First-principles data

According to r2SCAN+rVV10, monoclinic NiNb$_{7}$S$_{16}$ in P2$_{1}$/m has a ΔE$_{f}$ of -1.08 eV/atom.
At the rVV10 level, trigonal Hf$_{2}$SnSe$_{6}$ in P-3m1 ((0001) biaxial strain, ε = +1.5%) shows a wavenumber of the lowest-lying optical phonon at the Brillouin zone centre (negative if imaginary) of 17.43 cm⁻¹.
According to DFT (r2SCAN), orthorhombic ZrTi in Pmc2$_{1}$ has a 400–700 nm absorption cross section per volume of a sphere in water in the small-particle limit of 12 μm²/μm³ and a 700–1350 nm absorption cross section per volume of a sphere in water in the small-particle limit of 3.8 μm²/μm³.
At the r2SCAN+rVV10 shifted to the HSE06 gap level, tetragonal Cs$_{2}$NbCl$_{6}$ in I4/mmm shows a calculated absorption threshold measured from the band-gap energy of 0.01 eV, a photon energy hν at the 10 per micron onset of direct absorption of 4.41 eV, a direct absorption coefficient at 589 nm of 1.6 per μm and an ideal PCE at 0.5 μm absorber thickness (direct transitions only) of 14.9 %.
According to DFT (r2SCAN), monoclinic Ta$_{3}$Nb$_{8}$ in C2/m has an elastic tensor component C$_{44}$ of 46.5 GPa, an elastic tensor component C$_{55}$ of 48.9 GPa, an elastic tensor component C$_{66}$ of 43.9 GPa, an elastic tensor component C$_{15}$ of 9.2 GPa, an elastic tensor component C$_{25}$ of -17.5 GPa and an elastic tensor component C$_{35}$ of 7.1 GPa.
According to PET-OMat-S (machine-learned potential), rhombohedral YNiAl$_{4}$Si$_{2}$ in R-3m has a wavenumber of the lowest-lying optical phonon at the Brillouin zone centre (negative if imaginary) of 90.08 cm⁻¹.
According to hybrid DFT (HSE06), an interstitial H atom in double perovskite Ba$_{2}$TmNbO$_{6}$ (remark: 4f levels left out) has an E(+/−) - E$_{VBM}$ of 3.96 eV and an E$_{CBM}$ - E(+/−) of 0.54 eV.
At the DFT (r2SCAN) level, ScCrCo2Sb2 in Pmn21 shows a bulk resistivity times mean free path along the axis where the product is largest of 76.5 ×10⁻¹⁶ Ω m² and a charge-current spin polarization P$_{j}$ of -13 %.
According to DFT (r2SCAN), rhombohedral SrZn$_{3}$(CO$_{3}$)$_{4}$ in R32 has a V$_{zz}$(Sr) of -5.34 ×10²¹ V/m², a Sr-site field-gradient asymmetry parameter of 0.00, a magnitude of C$_{Q}$(Sr) of 39.4 MHz, a highest-frequency Sr NQR line of 6.57 MHz, a V$_{zz}$(Zn) of 0.98 ×10²¹ V/m² and a Zn-site field-gradient asymmetry parameter of 0.52.
According to DFT (r2SCAN), the (110) surface of SrBi2Nb2O9 in Cmc21 (ending in O over Bi, O and NbO, from the bulk band edges) has a VBM depth below vacuum of 6.78 eV.
At the DFT (r2SCAN) level, hexagonal Hf$_{3}$Ir$_{2}$In$_{3}$ in P-62m shows a ΔE$_{f}$ of -0.69 eV/atom.
At the r2SCAN+DMFT at 600 K with a fixed double counting level, monoclinic Al$_{2}$Ti$_{7}$O$_{15}$ in C2/m (double counting: fixed, bands: r2scan, kelvin: 600) (remark: with mostly assumed scattering) shows an electronic thermal conductivity κ$_{e}$ in the paramagnetic state at 600 K from DMFT of 4.8 W/m-K.
According to DFT (r2SCAN), monoclinic MgHg(SO$_{4}$)$_{2}$ in C2/m has an electron DOS effective mass of 0.90 m_0, an effective DOS N$_{c}$ (T = 300 K) of 2.1e+19 per cm³, an energy distance from the lowest conduction band to the next of 4.09 eV, a hole effective mass of 2.2 m_0, a density of states effective mass of holes of 2.3 m_0 and a valence band effective density of states N$_{v}$ at 300 K of 8.9e+19 per cm³.
At the DFT (r2SCAN) level, Ni substituting for Co in CoPt3 in Pm-3m (1 in 8) (remark: doubtful) shows an energy of substitution of 0.20 eV.
At the r2SCAN+rVV10 level, a film of LaAlO$_{3}$(10-14) (R-3c) on GaN(110) (F-43m) shows a W$_{sep}$ of 2.29 J/m², a shortest distance across the interface of 1.86 Å and a potential step due to the interface dipole of -1.07 eV.
According to DFT (r2SCAN), hexagonal Y$_{3}$PtIn$_{3}$Ge$_{2}$ in P-62m has a rigidity modulus of 37.0 GPa, a Young's modulus of 96.7 GPa, a Poisson ratio (ν) of 0.31, a mass per unit volume of 7.90 g/cm3, a bulk modulus under hydrostatic loading of 83.8 GPa and an elastic anisotropy index Aᵁ of 1.3.
According to optB88-vdW, monoclinic Sr$_{2}$ZnPBi in P2$_{1}$/m (remark: doubtful: it includes the strain energy of another functional's geometry) has a ΔE$_{f}$ of -0.94 eV/atom.
At the PBEsol+SOC level, tetragonal CaFe$_{2}$Si$_{2}$ in I4/mmm (+2% axial strain along [100] at fixed cross-section) shows a net magnetization of 0.56 μ_B/atom.
According to r2SCAN+rVV10, the (1110) surface of Mg2Cd3Se5 in I-4m2 (ending in Mg2Cd3Se5 over Mg2Cd3Se5) has a calculated band gap energy at the crystal face of 1.78 eV.
According to r2SCAN + SOC, orthorhombic HfNiSi in Pnma (remark: The undoped crystal's own electrons and holes change the coefficient by 10 μV/K or more up to 10²⁰ per cm³ at 300 K, up to 10²¹ at 600 K and up to 10²¹ at 900 K, and the second set's often at heavier doping and lower temperature too. Those values, of which some even have their sign reversed, hang on the overlap, and on giving electrons and holes the same relaxation time. HSE06 gives these bands no gap) has an intrinsic conductivity normalised by the relaxation time τ at 300 K of 23 ×10¹⁸ per Ω m s, an intrinsic conductivity normalised by the relaxation time τ at 600 K of 30 ×10¹⁸ per Ω m s and an intrinsic conductivity normalised by the relaxation time τ at 900 K of 38 ×10¹⁸ per Ω m s.
According to DFT (r2SCAN), the (110) facet of monoclinic CuTaO$_{3}$ in C2/m (O termination above O and Cu) has a Δz of surface O (positive away from the slab center) of 0.11 Å.
According to r2SCAN+DMFT at 600 K, tetragonal Ba$_{2}$TiVO$_{6}$ in I4$_{1}$/amd (double counting: following, bands: r2scan, kelvin: 600) has a proportion of states on the magnetic ions at the poorer edge of the DMFT band gap, defined as 0 if the gap is absent or set by a broad band of 0.00 %.
At the LAK level, Ir2NiSi2 in P3m1 shows an electronic DOS in a window of about ±0.2 eV centered on the Fermi energy of 0.658 states/eV per atom.
According to HSE06 + SOC, conduction electrons in triclinic ZrTiO$_{4}$ in P1 (remark: The electrons are so heavy that they may hop rather than move in bands, which the calculation assumes) has an absolute Seebeck coefficient S(T = 600 K) at doping level N = 1e+18 cm⁻³ of -770 μV/K, an absolute Seebeck coefficient S(T = 600 K) at doping level N = 1e+19 cm⁻³ of -571 μV/K, an absolute Seebeck coefficient S(T = 600 K) at doping level N = 1e+20 cm⁻³ of -372 μV/K and an absolute Seebeck coefficient S(T = 600 K) at doping level N = 1e+21 cm⁻³ of -172 μV/K.
At the DFT (r2SCAN) level, HfAl$_{3}$ on 3C-SiC(100) shows an interfacial energy γ of 2.24 J/m².
According to r2SCAN+rVV10, triclinic SnGe$_{7}$Si$_{4}$ in P1 (remark: doubtful: it includes the strain energy of another functional's geometry) has a ΔE$_{f}$ of 0.04 eV/atom.
At the r2SCAN+rVV10 level, orthorhombic Sr$_{2}$CuSbP in Cmc2$_{1}$ shows a V/N of 27.2 Å3/atom.
At the DFT (r2SCAN) level, orthorhombic CuZrTiO$_{5}$ in P2$_{1}$2$_{1}$2$_{1}$ shows an E_above_hull of 28 meV atom⁻¹, an atomisation energy per atom of 6.37 eV/atom and a mass per unit volume of 5.30 g/cm3.
According to DFT (r2SCAN), monoclinic Pt$_{8}$Zn$_{2}$Ge in C2/m has an electronic DOS at the Fermi energy of 0.57 per eV per atom.
According to DFT-PBEsol, P replacing B in tetragonal Sc$_{2}$Rh$_{5}$AlB$_{2}$ in P4/mbm (on 1 of 8 sublattice sites) has an energy of substitution of -0.25 eV.
According to DFT-PBEsol, tetragonal LaZr$_{2}$Ir$_{2}$ in I4/mmm has a V/N of 22.2 Å3/atom.
At the DFT (r2SCAN) level, La2TiPt4Sn3 in P-4m2 shows a ΔE$_{f}$ of -0.98 eV/atom.